Simulation summary

Q: What does DFT (r2SCAN) give for lithium magnesium titanium oxide (Li₂MgTiO₄) [P2₁/c, monoclinic]?
A: The magnetic moment per atom is 0.0 μ_B/atom.

Task: estimate the DFT (PBEsol) result for Li2PdO2 [Immm] (-0.75% uniaxial strain along [010]) (remark: doubtful).
Answer: hole effective mass mh* harmonically averaged over directions 2.254 m_e